1. monoclinic AgBi2TeO8 (C2/m): DFT (r2SCAN) energy above hull 104 meV/atom, cohesive energy 3.58 eV/atom, states at Fermi level 0.28 per eV per atom, unenhanced Sommerfeld coefficient 7.8 mJ/(mol K²), density 7.76 g/cm³, formation energy with spin-orbit coupling -0.783 eV/atom
2. Ba2CuAg (Amm2): DFT (r2SCAN) energy above hull 48 meV/atom, cohesive energy 2.81 eV/atom, states at Fermi level 0.75 per eV per atom, unenhanced Sommerfeld coefficient 7.04 mJ/(mol K²), density 5.34 g/cm³
3. orthorhombic Rb2Co3Ga13 (Pmma): r2SCAN+rVV10, harmonic ratio of the lowest phonon gap's upper edge to its lower (1 if there is no gap) by r2SCAN 1, zero-point energy by r2SCAN 27.6 meV per atom, vibrational entropy at 298 K by r2SCAN 664 J/(mol K)
4. HfTiNi4Al2 (P4/mmm): DFT (r2SCAN) energy above hull 10 meV/atom, cohesive energy 5.24 eV/atom, states at Fermi level 0.69 per eV per atom, unenhanced Sommerfeld coefficient 12.96 mJ/(mol K²), density 8.13 g/cm³, formation energy with spin-orbit coupling -0.636 eV/atom
5. monoclinic Li3PaPu2Se6 (C2/m): DFT (r2SCAN) energy above hull 14 meV/atom, cohesive energy 4.42 eV/atom, states at Fermi level 0.70 per eV per atom, unenhanced Sommerfeld coefficient 19.7 mJ/(mol K²), density 6.84 g/cm³, formation energy with spin-orbit coupling -1.669 eV/atom
6. cubic Cr4Al13Si4 (F-43m): DFT (r2SCAN) isochoric heat capacity (50 K) 46 J/(mol K), isochoric heat capacity (100 K) 200 J/(mol K), isochoric heat capacity (200 K) 382 J/(mol K), isochoric heat capacity (298 K) 449 J/(mol K), isochoric heat capacity (600 K) 504 J/(mol K), isochoric heat capacity (1000 K) 517 J/(mol K)
7. tetragonal Ba3Nb2S7 (I4/mmm): r2SCAN, harmonic ratio of the lowest phonon gap's upper edge to its lower (1 if there is no gap) by r2SCAN 1.03, zero-point energy by r2SCAN 32.3 meV per atom, vibrational entropy at 298 K by r2SCAN 424 J/(mol K)
8. HfSH2 (R3m): DFT-PBEsol lowest optical phonon at the zone centre (negative if imaginary) 251.1 cm⁻¹, mean linear thermal expansion coefficient at 300 K 6.103 10⁻⁶/K, thermal expansion coefficient across the c axis at 300 K 5.927 10⁻⁶/K, thermal expansion coefficient along the c axis at 300 K 6.455 10⁻⁶/K, mean Grüneisen parameter at 300 K 1.147, heat capacity at constant pressure at 300 K 54.00 J/(mol K)
9. monoclinic ZnSiP (C2/m): DFT (r2SCAN) energy above hull 67 meV/atom, cohesive energy 3.38 eV/atom, states at Fermi level 0.009 per eV per atom, unenhanced Sommerfeld coefficient 0.06 mJ/(mol K²), density 3.61 g/cm³
10. Sr2NiPd4As3 (P-4m2): DFT (r2SCAN) energy above hull 100 meV/atom, cohesive energy 4.03 eV/atom, states at Fermi level 0.56 per eV per atom, unenhanced Sommerfeld coefficient 13.1 mJ/(mol K²), density 7.60 g/cm³
11. monoclinic Na2Cu2UTe4 (C2/m): r2SCAN+rVV10 energy above hull 12 meV/atom, cohesive energy 3.71 eV/atom, states at Fermi level 0.26 per eV per atom, unenhanced Sommerfeld coefficient 5.49 mJ/(mol K²), density 6.32 g/cm³, formation energy with spin-orbit coupling -0.755 eV/atom
12. Ca2MgNSb (P4/mmm): DFT (r2SCAN) lowest optical phonon at the zone centre (negative if imaginary) 77.66 cm⁻¹, mean linear thermal expansion coefficient at 300 K 12.77 10⁻⁶/K, thermal expansion coefficient across the c axis at 300 K 13.71 10⁻⁶/K, thermal expansion coefficient along the c axis at 300 K 10.89 10⁻⁶/K, mean Grüneisen parameter at 300 K 1.459, heat capacity at constant pressure at 300 K 113.30 J/(mol K)
13. cubic HfFeRhGa (F-43m): DFT (r2SCAN) energy above hull 107 meV/atom, cohesive energy 5.37 eV/atom, states at Fermi level 0.10 per eV per atom, unenhanced Sommerfeld coefficient 0.92 mJ/(mol K²), density 11.69 g/cm³, formation energy with spin-orbit coupling -0.552 eV/atom
14. orthorhombic NbRu4Al3 (Cmmm), (100)-plane biaxial strain: -1.6%: PBEsol+DMFT electronic heat capacity coefficient γ 7.976 mJ/(mol K²)
15. monoclinic Ti2Nb4Ga3C3 (C2/c): DFT (r2SCAN) energy above hull 0.0 meV/atom, cohesive energy 6.25 eV/atom, states at Fermi level 0.33 per eV per atom, unenhanced Sommerfeld coefficient 9.2 mJ/(mol K²), density 6.99 g/cm³
16. tetragonal Hf2Nb2Rh (I4/mmm): DFT (r2SCAN) energy above hull 0.0 meV/atom, cohesive energy 6.61 eV/atom, states at Fermi level 0.94 per eV per atom, unenhanced Sommerfeld coefficient 11.10 mJ/(mol K²), density 11.73 g/cm³, formation energy with spin-orbit coupling -0.408 eV/atom